Formula & Space group & Method & Remark & Result \\
\hline
CSi$_3$ & P3m1, no. 156 & SevenNet-l3i5 (machine-learned potential) & doubtful: it relaxed to a cell whose proportions differ from the given one's by over 8% & lowest Γ-point phonon frequency excluding acoustic modes (imaginary reported as negative) 14.50 cm⁻¹ \\
BaSr$_3$Ir & P2$_1$, no. 4 & r2SCAN+rVV10 & - & elastic constant C$_{46}$ 0.2 GPa \\
HgZn3Se4 & P-43m & r2SCAN+rVV10 & - & ΔE$_f$ -0.66 eV atom⁻¹ \\
Ba$_2$CrNbS$_4$O$_2$ & I4/mmm, no. 139 & rev-vdW-DF2 & not the ground state & magnetic moment per atom 0.29 μB per atom \\